Computed values

We ran LDA on tetragonal InAl2P3 [I-4m2] and found that its unit cell volume is 260.8 Å³ and its number of formula units Z is 2.
We ran HSE06 on MgZn2SSe2 [I-4m2] and found that its unit cell volume (Z = 2) is 276.1 Å³.
When tetragonal CaHg5TlF [P4/nmm] is calculated with r2SCAN+rVV10, the unit cell volume (Z = 2) is 367.2 Å³.
When Nb2V3Mo2 [R-3m] is calculated with HSE06 (remark: doubtful: this method may have relaxed the cell to another structure than the given one), the unit cell volume (hexagonal axes) is 315.8 Å³ and the number of atoms in the cell is 21.
When trigonal SrBe4O5 [P321] is calculated with r2SCAN, the unit cell volume (60 atoms) is 580.8 Å³.
We ran SevenNet-l3i5+D3(BJ) (machine-learned potential) on SrTiO3 [P4mm] and found that its unit cell volume (Z = 1) is 60.17 Å³ and its volume per atom is 12.03 Å³.
We ran LDA on trigonal YScAlN3 [P3m1] and found that its unit cell volume (Z = 1) is 65.90 Å³.
When ScZr2Zn [Immm] is calculated with r2SCAN, the unit cell volume (Z = 2) is 170.1 Å³ and the volume per atom is 21.26 Å³.
When tetragonal TaSbO5 [I4mm] is calculated with PET-OMat-S (machine-learned potential), the unit cell volume (14 atoms) is 264.2 Å³.
When monoclinic Cu2ZrSeS2 [C2/m] is calculated with r2SCAN, the unit cell volume is 483.8 Å³ and the number of formula units Z is 4.
When cubic Ta7Co [Im-3m] is calculated with r2SCAN, the unit cell volume (16 atoms) is 272.3 Å³ and the volume per atom is 17.02 Å³.
We ran TM on tetragonal SrCu2GeSe4 [I-42m] and found that its unit cell volume is 362.6 Å³, its number of formula units Z is 2 and its volume per atom is 22.66 Å³.